Simulation summary

[r2SCAN] TiTaVSi6 [P2, monoclinic]: unit cell volume = 123.0 Å³, number of formula units Z = 1
[PBEsol] Nb4HgC2As [P-6m2]: unit-cell volume = 117.7 Å³, number of atoms in the cell = 8
[r2SCAN] IrCoNi2Al4 [I4mm]: unit-cell volume = 194.4 Å³, number of formula units Z = 2
[r2SCAN+rVV10] SnIrTe [P21/c, monoclinic]: unit cell volume = 269.8 Å³, number of formula units Z = 4